Simulation summary

PBEsol gives VB<sub>3</sub> (R-3m) a lowest zone-centre optic mode frequency (negative when imaginary) of 309.5 1/cm, a ρ<sub>ph</sub>(300 K) in the ab plane of 24.77 μΩ-cm, a phonon-limited electrical resistivity ρ<sub>c</sub> at 300 K of 20.68 μΩ-cm, an electron-phonon coupling strength λ of 0.320 and an electron MFP at 300 K of 8.461 nm.
r²SCAN gives W<sub>2</sub>InScO<sub>8</sub> (P-3m1) a lowest zone-centre optic mode frequency (negative when imaginary) of 25.02 1/cm, a relative permittivity ε<sub>r</sub> (electronic contribution, averaged over directions) of 3.424, an isotropically averaged refractive index n(λ → ∞) of 1.850 and a birefringence (n<sub>e</sub> − n<sub>o</sub>) of -0.079.
HSE06 predicts that Nb<sub>2</sub>ScB<sub>4</sub> (Immm) has a lowest zone-centre optic mode frequency (negative when imaginary) of 191.9 1/cm.
PBEsol gives Al<sub>4</sub>CdAs<sub>4</sub>S (R3m) (-0.5% (10-10) biaxial strain) a lowest zone-centre optic mode frequency (negative when imaginary) of 39.01 1/cm, a relative permittivity ε<sub>r</sub> (electronic contribution, averaged over directions) of 8.857 and an isotropically averaged refractive index n(λ → ∞) of 2.976.
PBEsol gives Ga<sub>3</sub>As<sub>2</sub>Sb (P31m) a lowest zone-centre optic mode frequency (negative when imaginary) of 46.86 1/cm, an isotropic average of the lattice thermal conductivity tensor at 300 K of 16.77 W m⁻¹ K⁻¹, a lattice thermal conductivity perpendicular to the c axis at 300 K of 16.84 W m⁻¹ K⁻¹, a phonon thermal conductivity along the c-axis at 300 K of 16.62 W m⁻¹ K⁻¹ and a mean phonon thermal conductivity κ<sub>ph</sub> at 300 K, excluding phonon-isotope scattering of 17.03 W m⁻¹ K⁻¹.
GFN1-xTB (tight binding) gives GeSi6C (P3m1) a lowest zone-centre optic mode frequency (negative when imaginary) of 42.01 1/cm.
PBEsol predicts that Mo<sub>2</sub>Ti<sub>2</sub>C<sub>3</sub> (C2/m) (cell parameters taken from Ti<sub>2</sub>Cr<sub>2</sub>C<sub>3</sub>) has a lowest zone-centre optic mode frequency (negative when imaginary) of 176.5 1/cm.
optB88-vdW predicts that SrTe (P6<sub>3</sub>/mmc) (under 1.5 GPa) has a lowest zone-centre optic mode frequency (negative when imaginary) of 86.36 1/cm.
r²SCAN gives MoV<sub>2</sub>TiO<sub>6</sub> (R3) (+2.4% (11-20) biaxial strain, out-of-plane dimension fixed) (remark: doubtful) a lowest zone-centre optic mode frequency (negative when imaginary) of -895.8 1/cm.
PET-OMat-S (machine-learned potential) predicts that Mn<sub>6</sub>V<sub>3</sub>NbTa<sub>2</sub> (Cmmm) (+2% (010) biaxial strain) has a lowest zone-centre optic mode frequency (negative when imaginary) of 105.8 1/cm.
rVV10 gives Sn<sub>3</sub>O<sub>4</sub> (P2<sub>1</sub>/c) (-1% [001] uniaxial strain) a lowest zone-centre optic mode frequency (negative when imaginary) of 69.92 1/cm.
LDA gives a 2D sheet of TiSSe (uniaxial strain ε<sub>yy</sub> = +4%, y in-plane and ⊥ shortest lattice vector) a lowest zone-centre optic mode frequency (negative when imaginary) of 140.3 1/cm.